With HSE, we obtain for the Cu-In pair (Cu_i–In_Si) in diamond cubic Si a pairing energy (energy released on pairing) for (In_Si–Cu_i)^{0} from In_Si^{-} + Cu_i^{+} of 0.55 eV.
With HSE, we obtain for W on Hf's site next to Y on Hf's site in monoclinic HfO2 in P21/c a pairing energy (energy released on pairing) for EF = Ev + Eg/2 of 0.55 eV and a pairing energy (energy released on pairing) for neutral pair from neutral constituents of 3.34 eV.